DFT results

Task: estimate the r2SCAN meta-GGA result for orthorhombic Ca2TaN3 (#36).
Answer: cohesive energy with SOC 5.82 eV atom⁻¹

Q: What does r2SCAN meta-GGA give for rhombohedral HfNb3(PO4)6 (#146)?
A: The cohesive energy with SOC is 6.05 eV atom⁻¹.

Task: estimate the r2SCAN meta-GGA result for orthorhombic RbNbWO6 (#74).
Answer: cohesive energy with SOC 6.13 eV atom⁻¹